DFT results

r2SCAN run on CuSi2 in Fm-3m finished: current spin polarisation (positive for majority spin) = 0.00 %, ωp,min over all directions = 8.85 eV, maximum plasma frequency over all directions = 8.85 eV, bulk resistivity times mean free path, ρ0λ = 7.5 10⁻¹⁶ Ω m², resistivity–mean free path product along the most favorable axis = 7.5 10⁻¹⁶ Ω m², ρλ figure of merit along the least favorable axis = 7.5 10⁻¹⁶ Ω m²
r2SCAN run on Co2FeSi in Fm-3m finished: current spin polarisation (positive for majority spin) = 98 %, ωp,min over all directions = 6.30 eV, maximum plasma frequency over all directions = 6.30 eV, bulk resistivity times mean free path, ρ0λ = 13.0 10⁻¹⁶ Ω m², resistivity–mean free path product along the most favorable axis = 13.0 10⁻¹⁶ Ω m², ρλ figure of merit along the least favorable axis = 13.0 10⁻¹⁶ Ω m²
r2SCAN run on C2Re3W in No. 187 finished: current spin polarisation (positive for majority spin) = 0.00 %, ωp,min over all directions = 3.39 eV, maximum plasma frequency over all directions = 4.26 eV, bulk resistivity times mean free path, ρ0λ = 18.2 10⁻¹⁶ Ω m², resistivity–mean free path product along the most favorable axis = 16.2 10⁻¹⁶ Ω m², ρλ figure of merit along the least favorable axis = 24.1 10⁻¹⁶ Ω m²
r2SCAN run on Ga2Pt2Zn in No. 164 finished: current spin polarisation (positive for majority spin) = 0.00 %, ωp,min over all directions = 5.79 eV, maximum plasma frequency over all directions = 7.03 eV, bulk resistivity times mean free path, ρ0λ = 11.3 10⁻¹⁶ Ω m², resistivity–mean free path product along the most favorable axis = 10.1 10⁻¹⁶ Ω m², ρλ figure of merit along the least favorable axis = 14.6 10⁻¹⁶ Ω m²